C10H10BrO5P in #2 | r²SCAN+rVV10 | DOS effective mass md* of the conduction band 7.9 m₀ | conduction-band effective DOS at 300 K 5.5e+20 cm⁻³ | energy difference between the first and second conduction bands 0.18 eV | effective mass of holes 4.2 m₀ | hole density-of-states effective mass 4.5 m₀ | effective DOS Nv (T = 300 K) 2.4e+20 cm⁻³
CaFe2O4-type BaDy2S4 | r²SCAN+rVV10 | DOS effective mass md* of the conduction band 0.56 m₀ | conduction-band effective DOS at 300 K 1.1e+19 cm⁻³ | energy difference between the first and second conduction bands 0.30 eV | effective mass of holes 0.99 m₀ | hole density-of-states effective mass 1.4 m₀ | effective DOS Nv (T = 300 K) 4.1e+19 cm⁻³